Computed values

A Ni atom occupying a Nb lattice site in B-Nb2O5 [C2/c, monoclinic] (substitution level 1/8) was studied in r²SCAN+rVV10, where its calculated gap between filled and empty levels equals 1.064 eV.
V substituting for Te (3-fold site) in GeAs2Te4 [R-3m] (1 in 16) was studied in DFT-HSE06 (remark: doubtful: the moment doesn't fit the electron count, so bands are partly filled on this k-mesh), where its calculated gap between filled and empty levels equals 0.000 eV, its net spin moment of the cell equals 2.25 μB and its largest spin moment on one atom equals 2.468 μB.
Within DFT-HSE06, Sn3Sb4 [P-43m] is found to have a calculated gap between filled and empty levels of 0.196 eV.
In4Ga2PAs5 [P1, triclinic] was studied in DFT-PBEsol, where its calculated gap between filled and empty levels equals 0.033 eV.